When In2Pt3Pd3 in Pmmm is calculated with r2SCAN meta-GGA, the energy above hull is 10 meV/atom, the cohesive energy is 4.73 eV/atom, the states at Fermi level is 0.76 per eV per atom, the unenhanced Sommerfeld coefficient is 14.24 mJ/(mol K²), the density is 14.64 g/cm³ and the formation energy with spin-orbit coupling is -0.443 eV/atom.